{"formula": "cubic PbVO3", "xc": "HSE06", "maximum absolute local magnetic moment on V (atomic-sphere integration) [Bohr magnetons]": 0.82}
{"formula": "K2IrH2F8", "sg": "P2_1/c, No. 14", "xc": "HSE06", "maximum absolute local magnetic moment on Ir (atomic-sphere integration) [Bohr magnetons]": 0.53}
{"formula": "Mn4O3F5", "sg": "Imm2, No. 44", "xc": "HSE06", "maximum absolute local magnetic moment on Mn (atomic-sphere integration) [Bohr magnetons]": 3.81}
{"formula": "Li2CeCuCl8", "sg": "P-1, No. 2", "xc": "HSE06", "maximum absolute local magnetic moment on Cu (atomic-sphere integration) [Bohr magnetons]": 0.67}
{"formula": "AgTiTeO6", "sg": "C2/c, No. 15", "xc": "HSE06", "maximum absolute local magnetic moment on Ag (atomic-sphere integration) [Bohr magnetons]": 0.56}
{"formula": "Fe4O4(AsO4)3", "sg": "P-43m, No. 215", "xc": "HSE06", "maximum absolute local magnetic moment on Fe (atomic-sphere integration) [Bohr magnetons]": 3.40, "maximum absolute local magnetic moment on O (atomic-sphere integration) [Bohr magnetons]": 0.23}
{"formula": "MnFeF4", "sg": "P2_1/c, No. 14", "xc": "HSE06", "maximum absolute local magnetic moment on Mn (atomic-sphere integration) [Bohr magnetons]": 4.25, "maximum absolute local magnetic moment on Fe (atomic-sphere integration) [Bohr magnetons]": 3.47}
{"formula": "ZnNi2SbO6", "sg": "R3, No. 146", "xc": "HSE06", "maximum absolute local magnetic moment on Ni (atomic-sphere integration) [Bohr magnetons]": 1.68, "maximum absolute local magnetic moment on O (atomic-sphere integration) [Bohr magnetons]": 0.11}
{"formula": "K3PtO2", "sg": "Pnnm, No. 58", "xc": "HSE06", "maximum absolute local magnetic moment on Pt (atomic-sphere integration) [Bohr magnetons]": 0.43, "maximum absolute local magnetic moment on O (atomic-sphere integration) [Bohr magnetons]": 0.20}
{"formula": "C16H14Br2CuN2O4", "sg": "C2/c, No. 15", "xc": "HSE06", "maximum absolute local magnetic moment on Cu (atomic-sphere integration) [Bohr magnetons]": 0.71}
{"formula": "K2IrBr2F4", "sg": "C2/m, No. 12", "xc": "HSE06", "maximum absolute local magnetic moment on Ir (atomic-sphere integration) [Bohr magnetons]": 0.56}
{"formula": "RbCa(CO3)2", "sg": "C2/c, No. 15", "xc": "HSE06", "maximum absolute local magnetic moment on O (atomic-sphere integration) [Bohr magnetons]": 0.14}